r²SCAN run on Na6LiAl3Ge2O12 in #10 finished: magnetic moment per formula unit = 0.00 μB
HSE run on Cs2IrOCl5 in #63 (remark: other calculations of this phase find no net moment) finished: net moment per formula unit = 2.00 μB
r²SCAN run on CaIrSi in #62 finished: total magnetic moment = 0.00 μB/formula unit
r²SCAN run on CaCu2SiTeSe3 in #8 finished: total magnetic moment per formula unit = 0.00 μB
r²SCAN run on AcHg2O in P4/nmm finished: total magnetic moment per formula unit = 0.00 μB
r²SCAN run on Nb2Fe3Pt4 in #12 finished: total spin moment = 8.16 μB/formula unit
r²SCAN run on GdHfTaO6 in #33 (remark: the magnetic order is undecided) finished: total spin moment = 0.00 μB per formula unit
r2SCAN+D4 run on TiMoTe4 in #6 finished: net magnetic moment = 0.00 μB/formula unit
r²SCAN run on Ca3Ni7B2 in R-3m finished: total spin moment = 0.00 μB per formula unit
r²SCAN run on LiAg2SbS4 in I-42m finished: total spin moment = 0.00 μB/formula unit
HSE06+D3 run on stannite Cu2CdSiTe4 in #121 finished: total magnetic moment = 0.00 μB per formula unit
r²SCAN run on Y6IrO12 in #148 (remark: the magnetic order is undecided) finished: M_tot = 3.00 μB per formula unit